NaLaRuH6 (space group F-43m) / r²SCAN / unit cell volume 387.7 Å³ / number of atoms in the cell 36 / volume per atom 10.77 Å³
WFeGe (space group F-43m) / r²SCAN / volume of the conventional unit cell (12 atoms) 174.6 Å³
C2H9N4S4P (space group Cc) / rVV10 / unit cell volume 1031 Å³ / number of formula units Z 4 / volume per atom 12.89 Å³
Fe3Co (space group R-3m) / r²SCAN / unit cell volume (hexagonal axes, 12 atoms) 137.6 Å³
RuNiGeSi (space group P2_1) / r²SCAN / volume of the unit cell 102.0 Å³ / number of atoms in the cell 8
brunogeierite (GeFe2O4) / r²SCAN / unit cell volume 589.8 Å³ / number of formula units Z 8
TiMoSi4 (space group F222) / PET-MAD-S 1.6 (machine-learned potential) / cell volume V (24 atoms) 323.3 Å³
SrMg2As2 (space group P-3m1) / GGA-PBEsol / conventional cell volume (Z = 1) 123.1 Å³
CrCl2F (space group Immm) / r2SCAN+U+rVV10 / cell volume 150.4 Å³ / number of atoms in the cell 8
AlSc2In (space group P4/mmm) / PET-OMat-S (machine-learned potential) / volume of the unit cell 84.27 Å³ / number of formula units Z 1
PaAs (space group Fm-3m) / r²SCAN / volume of the conventional unit cell (Z = 4) 193.0 Å³
W3Cr5 (space group Amm2) / r²SCAN / cell volume V 444.2 Å³ / number of atoms in the cell 32
Na4Zn2GeSi (space group Amm2) / r²SCAN / unit cell volume 364.0 Å³ / number of formula units Z 2
Ca2Mg3Y (space group P4/mmm) / r²SCAN / conventional cell volume 180.2 Å³ / number of atoms in the cell 6
CoGaGe (space group P4/nmm) / DFT-LDA (remark: doubtful) / conventional cell volume 81.75 Å³ / number of atoms in the cell 6
LaTiNO2 (space group Pmma) / GGA-PBEsol / unit-cell volume (Z = 2) 120.7 Å³
LiAlSe2 (space group P-3m1) / r²SCAN / cell volume V 74.53 Å³ / number of atoms in the cell 4
In3AsTeSe2 (space group Cm) / r2SCAN+rVV10 / volume of the unit cell (14 atoms) 434.3 Å³
Ca3MgO4 (space group P4/mmm) / GGA-PBEsol / unit cell volume 101.3 Å³ / number of atoms in the cell 8
ordered SnSe0.5Te0.5 (space group Pmmn) / GGA-PBEsol / cell volume 229.4 Å³ / number of atoms in the cell 8
KBa7Ir4Ta4O24 (space group P-43m) / r²SCAN / unit-cell volume 529.2 Å³ / number of atoms in the cell 40
CoN (space group F-43m) / GGA-PBE / unit cell volume 76.49 Å³ / number of formula units Z 4 / volume per atom 9.561 Å³
KLiMn2O4 (space group Pmm2) / GGA-PBEsol / unit cell volume 96.84 Å³ / number of formula units Z 1
BiCuGe2O6 (space group C2/c) / r²SCAN / volume of the conventional unit cell 552.4 Å³ / number of formula units Z 4 / volume per atom 13.81 Å³